PdAsSe in P213 / DFT-HSE06 / calculated VBM–CBM gap 0.0 eV
ZrCoC in P-62m / DFT (LDA) / calculated VBM–CBM gap 0.0 eV
RbSnH in P2$_{1}$/m, monoclinic / DFT-HSE06 / calculated VBM–CBM gap 1.0 eV
Na$_{2}$MgCl$_{4}$ in Pbam, orthorhombic / DFT-HSE06 / calculated VBM–CBM gap 6.4 eV
Ag$_{4}$SiGeS$_{6}$ in Cm, monoclinic / DFT-HSE06 / calculated VBM–CBM gap 2.1 eV
AgAlTe$_{2}$ in R$\bar{3}$m, rhombohedral, in the InAlTe$_{2}$ lattice / DFT-r2SCAN / calculated VBM–CBM gap 0.0 eV [measured: unstrained AgAlTe2 (chalcopyrite, I-42d): band gap = 2.27 eV (direct)]
B20 ReSi / MS1 / calculated VBM–CBM gap 0.0 eV [measured: band gap = 0 eV (FeSi type, a metal, no gap)]
Rh$_{7}$Ni$_{2}$ in P$\bar{3}$1m, trigonal / r²SCAN+rVV10 / calculated VBM–CBM gap 0.0 eV
BaAgAuSiTe$_{4}$ in C2, monoclinic / r²SCAN+rVV10 / calculated VBM–CBM gap 0.2 eV
Cs$_{3}$VO(CO$_{3}$)(O$_{2}$)$_{2}$ in Cm, monoclinic / DFT-HSE06 / calculated VBM–CBM gap 4.1 eV
Ca$_{2}$Rh$_{2}$CuSi$_{3}$ in Amm2, orthorhombic / DFT-r2SCAN / calculated VBM–CBM gap 0.0 eV
Pt2SnVSe6 in Pm / r²SCAN+rVV10 / calculated VBM–CBM gap 0.0 eV